DFT results

HfTiC2 in P4/nmm, No. 129 was studied in PBEsol, where its resistivity at 300 K equals 20.4 μΩ cm.
Within PBEsol, ZrGa3 in I4/mmm, No. 139 (in the unit cell of TiGa3) is found to have a resistivity at 300 K of 9.8 μΩ cm.